First-principles data

crystal & space group & method & result \\
\hline
ZnPt$_6$Ta & P4/mmm, #123 & r²SCAN & mean Bader charge on tantalum atoms 1.89 e; mean Bader charge on platinum atoms -0.44 e; mean Bader charge on zinc atoms 0.75 e \\
ZrNaRb$_2$OF$_5$ & I4mm, #107 & r²SCAN & mean Bader charge on rubidium atoms 0.90 e; mean Bader charge on sodium atoms 0.90 e; mean Bader charge on zirconium atoms 2.70 e; mean Bader charge on oxygen atoms -1.28 e; mean Bader charge on fluorine atoms -0.82 e \\
NaTlBaCl6 & P312 & r2SCAN+rVV10 & mean Bader charge on sodium atoms 0.88 e; mean Bader charge on thallium atoms 1.43 e; mean Bader charge on barium atoms 1.65 e; mean Bader charge on chlorine atoms -0.66 e \\
PdSiSb & P2$_1$/c, #14 & r²SCAN & mean Bader charge on palladium atoms -0.72 e; mean Bader charge on silicon atoms 0.52 e; mean Bader charge on antimony atoms 0.20 e \\
K$_3$NbO$_9$As$_2$ & Pnma, #62 & r²SCAN & mean Bader charge on potassium atoms 0.88 e; mean Bader charge on niobium atoms 2.87 e; mean Bader charge on arsenic atoms 2.81 e; mean Bader charge on oxygen atoms -1.24 e \\
C$_4$H$_6$AuClN$_2$ & P$\bar{1}$, #2 & r2SCAN+rVV10 & mean Bader charge on gold atoms 0.34 e; mean Bader charge on carbon atoms 0.54 e; mean Bader charge on nitrogen atoms -1.31 e; mean Bader charge on hydrogen atoms 0.11 e; mean Bader charge on chlorine atoms -0.55 e \\
MnZn$_2$K$_2$Te$_4$ & C2/m, #12 & r2SCAN+rVV10 & mean Bader charge on potassium atoms 0.80 e; mean Bader charge on zinc atoms 0.58 e; mean Bader charge on manganese atoms 1.04 e; mean Bader charge on tellurium atoms -0.95 e \\
RaYbSi₄N₇ & P6₃mc & r²SCAN & mean Bader charge on radium atoms 1.51 e; mean Bader charge on ytterbium atoms 2.07 e; mean Bader charge on silicon atoms 3.12 e; mean Bader charge on nitrogen atoms -2.30 e \\